Calculated properties

EAM (force field) gives Ni2Pt2Ag5 in Immm a unit cell volume (Z = 2) of 270.4 Å³.
GGA-PBEsol gives Pd2B in I4/mcm a unit cell volume (Z = 4) of 138.2 Å³ and a volume per atom of 11.52 Å³.
r²SCAN predicts that CaMn3(P2O7)2 in P2_1/c has a unit cell volume of 520.1 Å³ and a number of atoms in the cell of 44.
PET-OMAD-S (machine-learned potential) predicts that TaNbO5 in Pmn2_1 has a unit cell volume of 193.8 Å³ and a number of formula units Z of 2.
r2SCAN+rVV10 gives Ag2BeSnSe4 in I-4 a unit cell volume of 385.8 Å³, a number of atoms in the cell of 16 and a volume per atom of 24.11 Å³.
LDA predicts that SnGe7Si4 in P3m1 has a unit cell volume of 262.2 Å³ and a number of formula units Z of 1.
PET-OMat-S (machine-learned potential) gives MoSiC2 in P3m1 a unit cell volume of 92.74 Å³ and a number of formula units Z of 2.
r²SCAN gives SrGePN3 in P21 a unit cell volume (12 atoms) of 166.7 Å³ and a volume per atom of 13.89 Å³.
r²SCAN predicts that Ti5TaN6 in P-3m1 has a unit cell volume (12 atoms) of 116.2 Å³.
r²SCAN gives AgCu2SiSe4 in I-42m a unit cell volume (16 atoms) of 349.9 Å³ and a volume per atom of 21.87 Å³.
PET-OMAD-S (machine-learned potential) predicts that B6As in R-3m has a unit cell volume (hexagonal axes) of 386.0 Å³ and a number of formula units Z of 6.
r²SCAN gives TiNbC in I4_1md a unit cell volume (Z = 8) of 326.8 Å³.
r2SCAN+rVV10 predicts that BiAuSc2O6 in Cmmm has a unit cell volume (20 atoms) of 260.4 Å³.
PET-OMat-S (machine-learned potential) predicts that TaNi5PdAl in P4/mmm has a unit cell volume of 99.08 Å³ and a number of atoms in the cell of 8.
Tersoff (force field) gives BC8 Ge a unit cell volume of 335.7 Å³ and a number of atoms in the cell of 16.
SevenNet-0 (machine-learned potential) gives LiPt2 in Fd-3m a unit cell volume of 413.7 Å³ and a number of formula units Z of 8.
r²SCAN gives La2Ni3RuGe4 in P-4m2 a unit cell volume (10 atoms) of 173.5 Å³.
PET-OMat-S (machine-learned potential) gives ZnCd3As8 in C222 a unit cell volume (24 atoms) of 612.2 Å³ and a volume per atom of 25.51 Å³.
r²SCAN gives RhZn7 in Fm-3m a unit cell volume of 439.4 Å³ and a number of atoms in the cell of 32.
r²SCAN gives MoPt6Au in P4/mmm a unit cell volume (Z = 1) of 124.1 Å³.
r²SCAN predicts that BiAsO4 in I4_1/amd has a unit cell volume of 341.8 Å³, a number of formula units Z of 4 and a volume per atom of 14.24 Å³.
PBE+D3(BJ) predicts that 1T-PtSe2 in P-3m1 has a unit cell volume of 59.33 Å³, a number of atoms in the cell of 3 and a volume per atom of 19.78 Å³.
MACE-MPA-0 (machine-learned potential) predicts that Al4PAs3 in Pm has a unit cell volume of 182.5 Å³, a number of formula units Z of 1 and a volume per atom of 22.81 Å³.
GGA-PBE predicts that CsAu in Pm-3m has a unit cell volume (Z = 1) of 83.66 Å³ and a volume per atom of 41.83 Å³.
GGA-PBEsol predicts that In4SbP3 in P-43m has a unit cell volume of 219.8 Å³ and a number of atoms in the cell of 8.
PBE+U predicts that Eu3Ag6Pb5 in Pmmn has a unit cell volume of 746.5 Å³, a number of atoms in the cell of 28 and a volume per atom of 26.66 Å³.
HSE06+D3 gives SiTe in C2 a unit cell volume of 248.8 Å³ and a number of formula units Z of 4.
GGA-PBEsol predicts that BaBeTe2 in R-3m has a unit cell volume (hexagonal axes, Z = 3) of 351.3 Å³.
r2SCAN+rVV10 predicts that TiPtS4 in C2/m has a unit cell volume of 233.3 Å³ and a number of atoms in the cell of 12.
HSE gives Ba2ScFeO6 in Fm-3m (remark: not the ground state) a unit cell volume (40 atoms) of 506.5 Å³.
r²SCAN gives Co2RhSi in Pnma a unit cell volume (16 atoms) of 189.1 Å³.
r2SCAN+U gives olivine MnFeSiO4 a unit cell volume of 318.4 Å³ and a number of formula units Z of 4.